The (010) surface of HfZr2MoC4 (space group C2/m) (6.4 Å film) was studied in r²SCAN, where its electron work function equals 3.56 eV.